DFT results

| Crystal | Theory | Axial zero-field splitting [MHz] | Fermi contact interaction for carbon-13 at C1 [MHz] | ¹³C anisotropic hyperfine parameter b (C1 site) [MHz] |
|---|---|---|---|---|
| NV⁻ in diamond with back Ge at (−0.4, +0.6, −0.5)% strain | PBE (216 sites) | 2092 | 159 | 25.9 |